First-principles data

## monoclinic HgGe2O5 (space group C2/c, no. 15)
derived from HSE06 and from an estimate of the branch point (r2SCAN) results
shifted BPE referenced to the bottom of the conduction band: 0.38 eV